Na₂CaCdSb₂ [#26] by r²SCAN+rVV10 => nearest-neighbour bond length d(Cd–Sb) 2.86 angstrom, nearest-neighbour bond length d(Na–Sb) 3.07 angstrom, nearest-neighbour bond length d(Ca–Sb) 3.16 angstrom
Bi₂IrO₅ [#15] by r²SCAN+rVV10 => atomic volume 13.5 A^3/atom
Mg3Au4Ga7 [C2/m] by r²SCAN => 450 nm reflectance 74 %, 550 nm reflectance 74 %, 633 nm reflectance 75 %, 650 nm reflectance 74 %
CuPtSn8 [C222] by PET-MAD-S 1.6 (machine-learned potential) => modulus of rigidity (Hill average) 20.06 GPa, aggregate Young's modulus Y (VRH) 53.63 GPa, largest normal-mode wavenumber at the simulation cell's Brillouin-zone center 151.1 1/cm, VRH Poisson's ratio 0.337, isotropic aggregate V_P 3.130 km s⁻¹, polycrystalline shear wave velocity 1.552 km s⁻¹
K3BiP2S8 [P212121] by r²SCAN shifted to the HSE06 gap with spin–orbit coupling => theoretical absorption edge offset above E_g 0.29 eV, direct absorption edge (α = 10 μm⁻¹) 3.03 eV, direct contribution to the absorption coefficient at 589 nm 0.00 per μm, theoretical maximum power conversion efficiency of a 0.5 μm thick solar cell from direct absorption 9.6 %
Ti₆IrAu [#200] by r²SCAN => CIELAB lightness L* 82, CIE a* 0.00, color parameter b* 11, CIE 1976 a,b chroma 11
Ho₂SiO₅ (holmium oxyorthosilicate) [#14], at T = 300 K by r²SCAN => grain-interior phonon thermal conductivity parallel to a at 100 nm grain size 1.8 W m⁻¹ K⁻¹, phonon thermal conductivity in the b direction inside one 100 nm grain 2.3 W m⁻¹ K⁻¹, intragrain lattice thermal conductivity along c for a grain size of 100 nm 2.4 W m⁻¹ K⁻¹
Sr₃YbRhO₆ [#167], at T = 600 K by r²SCAN => median heat-carrier MFP 14 nm, κ-weighted median phonon speed 2.9 km s⁻¹, κ-weighted median phonon relaxation time 4.0 ps